Q: What does r2SCAN-L give for a neutral In-on-Co antisite in InCoF6 (space group R-3) (32-atom cell) (remark: doubtful: the cells may differ in a second way, such as a distortion that only some of them made, so their differences needn't come from the stated change)?
A: The N(E) within ~0.4 eV of EF is 0.158 states/eV per atom.

Task: estimate the DFT (r2SCAN) result for Sc8CoPd2 (space group No. 12).
Answer: μ0M 0.009 T and spin polarization ratio at the Fermi level -27 %

Task: estimate the r2SCAN+rVV10 result for Ca2CdAs2 (space group No. 36).
Answer: a-axis hole mass mh,a 0.28 m0, hole effective mass along b 0.75 m0 and hole effective mass along the c axis 1.1 m0

Q: What does DFT (r2SCAN) give for Rb2Rh2US6 (space group No. 12)?
A: The hull distance is 13 meV per atom, the cohesive energy is 4.44 eV per atom, the ρ is 5.02 g/cm^3 and the formation energy with SOC is -1.210 eV per atom.

Q: What does rVV10 give for a nanosheet of monoclinic vanadium ditelluride (space group No. 12) (1 layer)?
A: The cleavage energy Ecl is 0.50 J m⁻².

Task: estimate the RPA+ on HSE06's orbitals result for Si migration by the interstitial mechanism in Al2O3 (corundum, charge +4) (remark: r2SCAN's barrier changed by +0.51 eV from the smaller supercell to the larger, so it may not be converged in the cell's size; r2SCAN's value in the smaller cell, where this and the later corrections are taken, differs from the larger cell's by 0.51 eV; this method missed its lab check).
Answer: migration barrier in all three dimensions 3.35 eV

Q: What does DFT (r2SCAN) give for Cs2SnF6 (cesium hexafluorostannate) (space group No. 164)?
A: The hull distance is 0.0 meV per atom, the cohesive energy is 4.12 eV per atom, the ρ is 4.78 g/cm^3 and the formation energy with SOC is -3.013 eV per atom.

Q: What does DFT (r2SCAN) give for Zr3IrAl3 (space group No. 63)?
A: The optical dielectric constant (real part, 633 nm) is -0.65 and the imaginary part of the relative permittivity at 633 nm is 18.